{"formula": "orthorhombic Sn8AuPd", "sg": "C222, no. 21", "xc": "PW91", "unit cell volume (Z = 2) [Å³]": 521.5, "volume per atom [Å³]": 26.07}
{"formula": "γ′-tetranickel nitride", "xc": "MS-B86bl", "unit-cell volume [Å³]": 50.82, "number of formula units Z": 1}
{"formula": "Ca2NbO4", "sg": "I4/mmm", "xc": "HSE", "cell volume V (Z = 2) [Å³]": 187.8}
{"formula": "tetragonal ZnSrSbF", "sg": "P4/nmm, no. 129", "xc": "LDA", "unit-cell volume [Å³]": 162.2, "number of formula units Z": 2}
{"formula": "orthorhombic Pt2La3Ge2", "sg": "Immm, no. 71", "xc": "optPBE-vdW", "conventional cell volume [Å³]": 361.6, "number of formula units Z": 2, "volume per atom [Å³]": 25.83}
{"formula": "rhombohedral Ag2PdMg4", "sg": "R-3m, no. 166", "xc": "GGA-PBEsol", "unit-cell volume (hexagonal axes, Z = 3) [Å³]": 395.0}
{"formula": "Sr4Cd3Si5", "sg": "P-6m2", "xc": "r²SCAN", "cell volume V (12 atoms) [Å³]": 311.6}
{"formula": "orthorhombic GaAl2P3", "sg": "Cmc2_1, no. 36", "xc": "MACE-MPA-0 (machine-learned potential)", "unit cell volume (24 atoms) [Å³]": 501.4}
{"formula": "orthorhombic CuPt2Nb", "sg": "Pmmm, no. 47", "xc": "HISS+SOC", "unit cell volume [Å³]": 58.70, "number of atoms in the cell": 4}
{"formula": "tetragonal CuAl2", "sg": "P4/mmm, no. 123", "xc": "vdW-DF-C09", "unit cell volume [Å³]": 48.82, "number of formula units Z": 1}
{"formula": "tetragonal Tc4Nb4H", "sg": "P4/mmm, no. 123", "xc": "r²SCAN", "unit cell volume [Å³]": 130.6, "number of formula units Z": 1}
{"formula": "monoclinic Ga4Rb3CsS8", "sg": "C2, no. 5", "xc": "r²SCAN", "conventional cell volume [Å³]": 946.2, "number of formula units Z": 2, "volume per atom [Å³]": 29.57}
{"formula": "delafossite copper gallium oxide", "xc": "BLYP", "unit cell volume (hexagonal axes, 12 atoms) [Å³]": 141.5}
{"formula": "Ni2Cu4Al9", "sg": "P-3m1", "xc": "r²SCAN", "conventional cell volume (15 atoms) [Å³]": 212.2}
{"formula": "tetragonal AlRh2Ta", "sg": "I4/mmm, no. 139", "xc": "r²SCAN", "conventional cell volume [Å³]": 117.8, "number of atoms in the cell": 8}
{"formula": "Nb", "sg": "Fm-3m", "xc": "WC", "conventional cell volume [Å³]": 72.60, "number of atoms in the cell": 4}
{"formula": "rhombohedral AgPd3Ca2", "sg": "R-3m, no. 166", "xc": "GGA-PBEsol", "conventional cell volume (hexagonal axes, 18 atoms) [Å³]": 340.9}
{"formula": "orthorhombic Fe3Ni2Te3", "sg": "Cmcm, no. 63", "xc": "r²SCAN", "unit cell volume [Å³]": 571.8, "number of formula units Z": 4}
{"formula": "monoclinic Fe2Cu2Br7", "sg": "C2/c, no. 15", "xc": "r2SCAN+U+rVV10", "unit cell volume (44 atoms) [Å³]": 1280}
{"formula": "orthorhombic FeNiSeTe", "sg": "Pmm2, no. 25", "xc": "rev-vdW-DF2", "volume of the unit cell (Z = 1) [Å³]": 78.03}
{"formula": "orthorhombic Al2CuTi", "sg": "Imm2, no. 44", "xc": "SevenNet-0 (machine-learned potential)", "cell volume [Å³]": 119.3, "number of formula units Z": 2}
{"formula": "rhombohedral LuRbO2", "sg": "R-3m, no. 166", "xc": "GGA-PBE", "unit cell volume (hexagonal axes) [Å³]": 200.6, "number of formula units Z": 3}
{"formula": "hexagonal Rh6LaSb4", "sg": "P-6m2, no. 187", "xc": "r2SCAN+rVV10", "unit cell volume (11 atoms) [Å³]": 200.8}
{"formula": "tetragonal PbRaLi2Se4", "sg": "I-42m, no. 121", "xc": "sX-LDA", "cell volume V (Z = 2) [Å³]": 432.7}